Simulation summary

zirconium titanate [P21/m] by SevenNet-l3i5 (machine-learned potential) => cell volume 136.4 Å³, number of atoms in the cell 12
Sc5Ru [Cmmm] by DFT-r2SCAN => cell volume 256.8 Å³, number of formula units Z 2
Cs2InBiH2 [Imm2] by DFT-r2SCAN => cell volume (12 atoms) 384.8 Å³, volume per atom 32.07 Å³
Sr3GeO [Imma] by DFT (LDA) => cell volume (Z = 4) 481.0 Å³
Mg3ZnS3Se [P3m1] by DFT-PBEsol => cell volume 180.3 Å³, number of atoms in the cell 8, volume per atom 22.54 Å³
Fe6AlGe [P4/mmm] by r2SCAN+rVV10 => cell volume 96.19 Å³, number of atoms in the cell 8, volume per atom 12.02 Å³
BeHgZn2S4 [R3m] by DFT-HSE06 => cell volume (hexagonal axes) 476.9 Å³, number of formula units Z 3
TaNbN2 [P4/mmm] by r2SCAN+SOC => cell volume (4 atoms) 42.69 Å³